SrCdGeS4 (space group I-4, no. 82) was studied in DFT-r2SCAN, where its unit cell volume equals 345.8 Å³ and its number of formula units Z equals 2.